HSE06 predicts that MnAgAu2S4 [I-42m] (remark: another spin order may be lower) has a magnetic moment of 2.0 μB per formula unit.

r²SCAN+rVV10 predicts that NaAc2USe6 [R3] has a magnetic moment of 0.00 μB per formula unit.

r²SCAN gives LuW2Mo [P4/nmm] a magnetic moment of 0.00 μB per formula unit.

r²SCAN predicts that Zr2V4Zn3C3 [C2/c] has a magnetic moment of 0.92 μB per formula unit.

r²SCAN+rVV10 predicts that Na2CeUSe4 [P2/m] has a magnetic moment of 0.00 μB per formula unit.

rVV10 predicts that vanadium ditelluride (VTe2) [P63mc] (remark: another spin order may be lower) has a magnetic moment of 1.17 μB per formula unit.

r²SCAN predicts that Zr4InGe7 [I-4m2] has a magnetic moment of 0.00 μB per formula unit.

r²SCAN predicts that Ba2Ge [Fm-3m] has a magnetic moment of 0.00 μB per formula unit.

r²SCAN predicts that Ca6Cr5O15 [P1] (remark: another spin order may be lower) has a magnetic moment of 2.00 μB per formula unit.

r²SCAN gives Fe7Si [I4/mmm] a magnetic moment of 17.65 μB per formula unit.

r²SCAN+rVV10 gives SbVCl4I4 [Pmmm] (remark: another spin order may be lower) a magnetic moment of 0.97 μB per formula unit.

r²SCAN predicts that LaYNb2O8 [I-4] has a magnetic moment of 0.00 μB per formula unit.